DFT results

Calculations on MoNbS₃Se [P3m1] with r2SCAN+D3(BJ) yield a cell volume of 115.6 Å³ and a number of formula units Z of 1.
Calculations on MnMgNa₂F₆ [P2₁/c] with r2SCAN+U yield a cell volume (20 atoms) of 237.2 Å³ and a volume per atom of 11.86 Å³.